First-principles data

Within r2SCAN, YCu2Al in R-3m, No. 166 is found to have a resistivity–mean free path product in the basal plane of 11.45 10⁻¹⁶ Ω m² and a ρ0 × λ (∥ c) of 23.44 10⁻¹⁶ Ω m².
SrIrGe3 in I4mm, No. 107 was studied in r2SCAN (remark: metallic, and in good metals electrons carry most of the heat), where its electron thermal conductivity ke at 300 K (WF law) equals 26 W/mK, its ratio of bulk modulus to shear modulus equals 2.06, its P-wave velocity VP equals 4.37 km/s, its transverse wave speed cT equals 2.37 km/s, its mean sound speed equals 2.65 km/s, its Debye temperature (ΘD) equals 289 K and its κ_min equals 0.68 W/mK.
ScCo3B2 in P6/mmm was studied in r2SCAN, where its d ln M/d ln V equals 3.17 and its bulk modulus B equals 225 GPa.
Y3Cu3SeS5 in P31m, No. 157 was studied in PET-OMat-S (machine-learned potential), where its ΔEf equals -1.37 eV per atom.
Within HSE06, a random alloy of ZnSn0.875Si0.125P2 in I-42d is found to have a bandgap calculated with spin–orbit coupling (SOC) of 1.83 eV.
Within HSE06 with spin–orbit coupling, n-type carriers in Cu2CdGeTe4 in I-42m, No. 121 is found to have a Seebeck coefficient S at T = 300 K and doping concentration 1e+18 cm⁻³ of -372 μV/K, a Seebeck coefficient S at T = 300 K and doping concentration 1e+19 cm⁻³ of -188 μV/K and a Seebeck coefficient S at T = 300 K and doping concentration 1e+20 cm⁻³ of -58 μV/K.
Within HISS, a (010)-oriented surface of CoCu4Al5 in C2/m, No. 12 (8.0 Å film) (remark: doubtful) is found to have an electronic density of states near the Fermi level (within about 0.2 eV) of 0.295 states/eV per atom.
MgRu2Al3 in P4/mmm, No. 123 was studied in SCAN, where its calculated band gap equals 0.00 eV.
Within r²SCAN with spin–orbit coupling, CrNi12Ge3 in P4/mmm, No. 123 is found to have a μ₀M_spin of 0.12 T.
Within LDA+SOC, Au2Se in Pn-3m, No. 224 is found to have an electron band mass of 0.36 m₀.
HfPdCu in I4mm, No. 107 (-1.5% biaxial strain in the (110) plane, other dimensions held) was studied in WC, where its electronic density of states near the Fermi level (within about 0.2 eV) equals 0.397 states/eV per atom and its average vF equals 4.937 10⁵ m/s.
Within r2SCAN, MgS in R3m (remark: signs depend on the cell's orientation) is found to have a second-order nonlinear coefficient d33 of 0.95 pm/V, a second-order nonlinear coefficient d31 of -0.75 pm/V and a second-order nonlinear coefficient d22 of -0.40 pm/V.
PbCdOCl2 in P21/c, No. 14 was studied in r2SCAN, where its linear pressure coefficient of Eg equals -54.5 meV/GPa, its calculated band gap volume deformation potential equals 1.63 eV, its calculated rate of change of the minimum vertical gap with the natural logarithm of volume equals 1.64 eV and its bulk modulus B equals 29.8 GPa.
Within r2SCAN, DyAgGe in P-62m, No. 189 is found to have a CIELAB lightness of 74, a CIELAB red-green coordinate a* of 0.00, a b* of -1 and a C* value in CIELAB color space of 1.
Within r²SCAN+rVV10, C11H15NO5 in P-1, No. 2 is found to have an E_above_hull of 234 meV atom⁻¹, an atomisation energy per atom of 4.67 eV per atom and a density ρ of 1.45 g/cm3.
K2TaVO6 in P4mm was studied in r2SCAN, where its SOC-corrected cohesive energy equals 5.75 eV per atom.
Rh(111) on HfSiO4(100) (zircon structure) was studied in r²SCAN+rVV10 with HSE06 band edges, where its n-type Schottky barrier equals 3.34 eV.
Within r²SCAN shifted to the HSE06 gap, AcInPuO6 in P-31c, No. 163 is found to have a refractive index for 589 nm light polarised normal to the c axis of 2.17 and a refractive index along the c axis at 589 nm of 2.02.
Within r2SCAN, a (110)-oriented surface of β-NbH (Nb-terminated, with NbH2 beneath and, on the other side, NbH2-terminated, with Nb beneath) is found to have a γ_avg of 2.26 J/m^2 and a mean surface stress (fxx + fyy)/2 (tension positive) of 1.6 N/m.
Within r²SCAN+rVV10, NiTlS in C2/m, No. 12 is found to have a calculated band gap of 0.00 eV.
Within r²SCAN+rVV10, Sb-121 Mossbauer data on PuSbOSe2 in P4/nmm, No. 129 is found to have a Sb IS vs. InSb of -5.57 mm/s and a signed quadrupole coupling constant (QCC) of Sb of 0.80 mm/s.
Within r2SCAN, the (001) surface of α-Sr2VO4 in I4/mmm (ending in O over Sr) is found to have an electron work function of 1.97 eV.
Ba2ZnP2 in Ibam, No. 72 was studied in r²SCAN+rVV10, where its V/N equals 28.2 Å³ per atom.
Within r²SCAN with HSE06 band edges, Si on Ge's site in Ge3SiO8 in P3221 (site 6c at 0.23 0.73 0.01, in the growth that favours it most) (remark: Its formation energy is below zero at every Fermi level, so either the crystal takes up this defect in bulk, or a competing phase that would limit it isn't listed) is found to have a defect formation energy at the valence band maximum (q = 0) of -0.27 eV.